DFT results

| Crystal | Functional | Work of interfacial separation [J/m^2] | Minimum interfacial distance [Å] | CPD [eV] |
|---|---|---|---|---|
| Au(110) with a MnSb(101̄0) overlayer | r2SCAN+rVV10 | 1.86 | 2.69 | -0.394 |